Simulation summary

orthorhombic YLu2Sc3Pd6 (Immm, orthorhombic) by optPBE-vdW → unit cell volume (Z = 2) 470.8 Å³, volume per atom 19.62 Å³
orthorhombic CaPdSn2 (Cmcm, orthorhombic) by r²SCAN → unit cell volume 371.8 Å³, number of atoms in the cell 16, volume per atom 23.24 Å³
rhombohedral Y2LuB6 (R-3m, rhombohedral) by GGA-PBE → unit cell volume (hexagonal axes) 317.9 Å³, number of formula units Z 3
tetragonal Ba3CuN2O (P4/mmm, tetragonal) by HSE → unit cell volume 148.4 Å³, number of formula units Z 1
GaRh3O6 (R-3) by r²SCAN → unit cell volume (hexagonal axes, 60 atoms) 622.8 Å³, volume per atom 10.38 Å³
face-centered cubic Sn by GGA-PBEsol → unit cell volume (4 atoms) 105.8 Å³
Tl2GeSiTe4 (I-42m) by r2SCAN+rVV10 → unit cell volume 502.9 Å³, number of atoms in the cell 16
tetragonal TiGeO4 (I-4m2, tetragonal) by LDA+U → unit cell volume (Z = 2) 133.4 Å³, volume per atom 11.12 Å³
tetragonal KRh14Te2 (P4/mmm, tetragonal) by r2SCAN+rVV10 → unit cell volume 283.2 Å³, number of formula units Z 1, volume per atom 16.66 Å³
tetragonal KBa2ClF4 (P4/mmm, tetragonal) by r²SCAN → unit cell volume (8 atoms) 186.1 Å³
monoclinic YScCu4 (C2/m, monoclinic) by r²SCAN → unit cell volume (12 atoms) 194.9 Å³
cubic In3GaP4 (P-43m, cubic) by PBE+D3(BJ) → unit cell volume 193.3 Å³, number of formula units Z 1
orthorhombic VTiSi4 (F222, orthorhombic) by GGA-PBEsol → unit cell volume (24 atoms) 314.0 Å³
hexagonal PdH (P63/mmc, hexagonal) by r2SCAN+rVV10 → unit cell volume (4 atoms) 34.04 Å³
hexagonal SnGe (P63mc, hexagonal) by r²SCAN → unit cell volume 114.9 Å³, number of atoms in the cell 4, volume per atom 28.73 Å³
GeSi3 (P-4m2) by GFN1-xTB (tight binding) → unit cell volume (4 atoms) 90.21 Å³
monoclinic Ca3S2BrCl (Cm, monoclinic) by HSE → unit cell volume 388.5 Å³, number of formula units Z 2, volume per atom 27.75 Å³
hexagonal TaMoSe2Te2 (P-6m2, hexagonal) by rev-vdW-DF2 → unit cell volume 140.9 Å³, number of formula units Z 1, volume per atom 23.48 Å³
cubic CoPt3 (Pm-3m, cubic) by optB86b-vdW → unit cell volume (4 atoms) 57.48 Å³
monoclinic Cu2GaGe (P21, monoclinic) by r²SCAN → unit cell volume (8 atoms) 118.6 Å³, volume per atom 14.83 Å³
hexagonal NbNi2Be3 (P6/mmm, hexagonal) by r²SCAN → unit cell volume 62.82 Å³, number of formula units Z 1
orthorhombic AgAuNi2F6 (Cmcm, orthorhombic) by PBE+U → unit cell volume (40 atoms) 508.4 Å³
thiourea phase I (CH4N2S) by r2SCAN+D3(BJ)-ATM → unit cell volume (Z = 4) 341.9 Å³
B6N5As (R32) by GFN1-xTB (tight binding) → unit cell volume (hexagonal axes, Z = 3) 366.2 Å³